{"formula": "Rb2Sm2PaTe6", "sg": "C2/m", "xc": "r2SCAN+rVV10", "effective mass mn* for electrons 2° away from the a axis [m0]": 1.6, "electron effective mass me* along the b direction [m0]": 1.8, "electron effective mass at 2° from the normal to the ab plane [m0]": 3.5}
{"formula": "Zn2VO4", "sg": "P4122", "xc": "r2SCAN+U", "number of 3d electrons per zinc atom in filled states": 9.9, "mean energy of the filled zinc 3d states measured from the valence band edge [eV]": -5.35, "number of 3d electrons per vanadium atom in filled states": 2.9, "mean energy of the filled vanadium 3d states measured from the valence band edge [eV]": -3.58, "number of 2p electrons per oxygen atom in filled states": 5.2, "mean energy of the filled oxygen 2p states measured from the valence band edge [eV]": -3.91}
{"formula": "Zr6CuZn5", "sg": "Immm", "xc": "r2SCAN", "reflectivity (450 nm) [%]": 50, "reflectivity (550 nm) [%]": 56, "reflectivity (633 nm) [%]": 55, "reflectivity (650 nm) [%]": 54}
{"formula": "TlAg2LaCl6", "sg": "R3", "xc": "r2SCAN+rVV10", "formation energy relative to the convex hull [meV atom⁻¹]": 83, "atomization energy per atom [eV per atom]": 3.67, "D_calc [g/cm3]": 4.59, "formation energy with SOC [eV per atom]": -1.567}